DFT results

With PET-OMat-S (machine-learned potential), we obtain for tetragonal intermetallic Mg2LiNi (P4/mmm) a lowest Γ-point phonon frequency excluding acoustic modes (imaginary reported as negative) of 100.6 cm-1.